Computed values

Crystal, Space group, Theory, Magnetic moment [μB per formula unit]
AcTcO3, R-3c, r2SCAN, 2.0
V-Mn-Ir-Ga compound VMnIrGa, I4̄m2, r2SCAN, 1.81